{"formula": "Bi4Ba3", "sg": "Cmcm", "xc": "r2SCAN+rVV10", "remark": "metallic, and in good metals electrons carry most of the heat", "ratio of bulk to shear moduli (K/G)": 2.01, "P-wave velocity VP [km s⁻¹]": 2.74, "vt [km s⁻¹]": 1.50, "mean sound speed [km s⁻¹]": 1.67, "Debye temperature (ΘD) [K]": 146, "amorphous limit of the lattice thermal conductivity [W/m·K]": 0.28}
{"formula": "CuMg2N", "sg": "Cmcm", "xc": "DFT (r2SCAN)", "remark": "metallic, and in good metals electrons carry most of the heat", "ratio of bulk to shear moduli (K/G)": 1.71, "P-wave velocity VP [km s⁻¹]": 6.01, "vt [km s⁻¹]": 3.44, "mean sound speed [km s⁻¹]": 3.82, "Debye temperature (ΘD) [K]": 478, "amorphous limit of the lattice thermal conductivity [W/m·K]": 1.3}
{"formula": "Sb2Se", "sg": "P-3m1", "xc": "r2SCAN+rVV10", "remark": "metallic, and in good metals electrons carry most of the heat", "ratio of bulk to shear moduli (K/G)": 1.63, "P-wave velocity VP [km s⁻¹]": 3.29, "vt [km s⁻¹]": 1.91, "mean sound speed [km s⁻¹]": 2.12, "Debye temperature (ΘD) [K]": 205, "amorphous limit of the lattice thermal conductivity [W/m·K]": 0.42}
{"formula": "ScFe2GeC", "sg": "Cmcm", "xc": "DFT (r2SCAN)", "remark": "metallic, and in good metals electrons carry most of the heat", "ratio of bulk to shear moduli (K/G)": 2.18, "P-wave velocity VP [km s⁻¹]": 6.15, "vt [km s⁻¹]": 3.28, "mean sound speed [km s⁻¹]": 3.66, "Debye temperature (ΘD) [K]": 463, "amorphous limit of the lattice thermal conductivity [W/m·K]": 1.3}
{"formula": "calcium metavanadate (CaV2O6)", "sg": "P-31m", "xc": "DFT (r2SCAN)", "ratio of bulk to shear moduli (K/G)": 2.62, "P-wave velocity VP [km s⁻¹]": 7.01, "vt [km s⁻¹]": 3.53, "mean sound speed [km s⁻¹]": 3.95, "Debye temperature (ΘD) [K]": 518, "amorphous limit of the lattice thermal conductivity [W/m·K]": 1.5}
{"formula": "VNb2Sr3O9", "sg": "P-3m1", "xc": "r2SCAN+U", "ratio of bulk to shear moduli (K/G)": 1.65, "P-wave velocity VP [km s⁻¹]": 7.20, "vt [km s⁻¹]": 4.17, "mean sound speed [km s⁻¹]": 4.63, "Debye temperature (ΘD) [K]": 589, "amorphous limit of the lattice thermal conductivity [W/m·K]": 1.6}
{"formula": "RuNiF6", "sg": "R-3", "xc": "r2SCAN+U", "ratio of bulk to shear moduli (K/G)": 1.32, "P-wave velocity VP [km s⁻¹]": 4.21, "vt [km s⁻¹]": 2.59, "mean sound speed [km s⁻¹]": 2.86, "Debye temperature (ΘD) [K]": 370, "amorphous limit of the lattice thermal conductivity [W/m·K]": 0.99}
{"formula": "MnCrV6", "sg": "Amm2", "xc": "DFT (r2SCAN)", "remark": "metallic, and in good metals electrons carry most of the heat", "ratio of bulk to shear moduli (K/G)": 1.73, "P-wave velocity VP [km s⁻¹]": 5.10, "vt [km s⁻¹]": 2.91, "mean sound speed [km s⁻¹]": 3.24, "Debye temperature (ΘD) [K]": 410, "amorphous limit of the lattice thermal conductivity [W/m·K]": 1.1}